DFT results

crystal & symmetry & method & result \\
\hline
CaFe$_4$Al$_8$ & I4/mmm & r2SCAN & E_above_hull 0.0 meV atom⁻¹; crystal binding energy relative to isolated atoms 4.11 eV per atom; density of states at the Fermi energy 0.45 per eV per atom; unrenormalized Sommerfeld coefficient γ$_0$ 13.9 mJ/(mol K²); crystallographic density D$_x$ 4.13 g/cm3 \\
NiMnTi2O6 & R3, rhombohedral & r2SCAN+U & Cv (T = 50 K) 16 J/(mol K); Cv (T = 100 K) 65 J/(mol K); Cv (T = 200 K) 147 J/(mol K); Cv (T = 298 K) 189 J/(mol K); Cv (T = 600 K) 231 J/(mol K); Cv (T = 1000 K) 242 J/(mol K) \\
NbV4B6 & Cmmm & r2SCAN & E_above_hull 15 meV atom⁻¹; crystal binding energy relative to isolated atoms 6.53 eV per atom; density of states at the Fermi energy 0.32 per eV per atom; unrenormalized Sommerfeld coefficient γ$_0$ 8.4 mJ/(mol K²); crystallographic density D$_x$ 6.01 g/cm3 \\
Sc4In2O9 & P-3c1 & r2SCAN & Cv (T = 50 K) 28 J/(mol K); Cv (T = 100 K) 102 J/(mol K); Cv (T = 200 K) 226 J/(mol K); Cv (T = 298 K) 290 J/(mol K); Cv (T = 600 K) 350 J/(mol K); Cv (T = 1000 K) 364 J/(mol K) \\
CrNi$_7$ & Fm$\bar{3}$m & r2SCAN & E_above_hull 37 meV atom⁻¹; crystal binding energy relative to isolated atoms 4.47 eV per atom; density of states at the Fermi energy 1.26 per eV per atom; unrenormalized Sommerfeld coefficient γ$_0$ 23.76 mJ/(mol K²); crystallographic density D$_x$ 8.89 g/cm3 \\
Zr$_2$CTe & P6$_3$/mmc & r2SCAN & E_above_hull 0.0 meV atom⁻¹; crystal binding energy relative to isolated atoms 6.37 eV per atom; density of states at the Fermi energy 0.21 per eV per atom; unrenormalized Sommerfeld coefficient γ$_0$ 1.96 mJ/(mol K²); crystallographic density D$_x$ 7.33 g/cm3; DFT+SOC formation energy -1.047 eV per atom \\
MgSn(PO4)2 & C2/m & r2SCAN & Cv (T = 50 K) 19 J/(mol K); Cv (T = 100 K) 68 J/(mol K); Cv (T = 200 K) 145 J/(mol K); Cv (T = 298 K) 192 J/(mol K); Cv (T = 600 K) 258 J/(mol K); Cv (T = 1000 K) 282 J/(mol K) \\
Sc8C3As2 & C2/m & r2SCAN & E_above_hull 109 meV atom⁻¹; crystal binding energy relative to isolated atoms 5.49 eV per atom; density of states at the Fermi energy 0.59 per eV per atom; unrenormalized Sommerfeld coefficient γ$_0$ 18.2 mJ/(mol K²); crystallographic density D$_x$ 3.61 g/cm3 \\
HfNi2Zn3 & P6/mmm & r2SCAN & E_above_hull 13 meV atom⁻¹; crystal binding energy relative to isolated atoms 3.67 eV per atom; density of states at the Fermi energy 0.69 per eV per atom; unrenormalized Sommerfeld coefficient γ$_0$ 9.72 mJ/(mol K²); crystallographic density D$_x$ 9.86 g/cm3; DFT+SOC formation energy -0.322 eV per atom \\
AcNiZn & P$\bar{6}$m2 & r2SCAN & E_above_hull 32 meV atom⁻¹; crystal binding energy relative to isolated atoms 3.50 eV per atom; density of states at the Fermi energy 0.58 per eV per atom; unrenormalized Sommerfeld coefficient γ$_0$ 4.11 mJ/(mol K²); crystallographic density D$_x$ 8.57 g/cm3; DFT+SOC formation energy -0.300 eV per atom \\
V$_4$AlC$_2$ & Cmcm & r2SCAN & E_above_hull 101 meV atom⁻¹; crystal binding energy relative to isolated atoms 5.84 eV per atom; density of states at the Fermi energy 0.55 per eV per atom; unrenormalized Sommerfeld coefficient γ$_0$ 9.10 mJ/(mol K²); crystallographic density D$_x$ 5.36 g/cm3 \\
WCoNi$_6$ & Fmmm & r2SCAN & E_above_hull 79 meV atom⁻¹; crystal binding energy relative to isolated atoms 5.04 eV per atom; density of states at the Fermi energy 0.75 per eV per atom; unrenormalized Sommerfeld coefficient γ$_0$ 14.16 mJ/(mol K²); crystallographic density D$_x$ 11.12 g/cm3; DFT+SOC formation energy 0.037 eV per atom \\